{"compound": "C8H24Cl2AuN4O8", "space_group": "P-1", "method": "rVV10", "volume of the conventional unit cell (47 atoms) [Å³]": 425.7}
{"compound": "RbIn2TiCl6", "space_group": "R3", "method": "MACE-MPA-0 (machine-learned potential)", "volume of the conventional unit cell (hexagonal axes) [Å³]": 991.3, "number of formula units Z": 3}
{"compound": "CaGdAlO4", "space_group": "I4mm", "method": "r2SCAN", "volume of the conventional unit cell (Z = 2) [Å³]": 159.0}
{"compound": "KBaBi", "space_group": "F-43m", "method": "r2SCAN", "volume of the conventional unit cell [Å³]": 587.0, "number of formula units Z": 4, "volume per atom [Å³]": 48.91}